formula & space group & case & functional & defect's acceptor level by HSE06, above the valence-band top [eV] & defect's deepest level by HSE06, from the nearer band edge [eV] \\
\hline
Bi3SbTe6 & R-3m & fluorine at an interstitial site & the study of a defect in HSE06 (with r²SCAN+rVV10's lattice and size correction) & 0.13 & 0.13 \\